1. Ru2Ge3 (space group I4/mmm): DFT-r2SCAN unit-cell volume 145.4 Å³, number of atoms in the cell 10, volume per atom 14.54 Å³
2. TiCdTl2Te4 (space group I-42m): PET-MAD-S 1.6 (machine-learned potential) volume of the unit cell (Z = 2) 524.3 Å³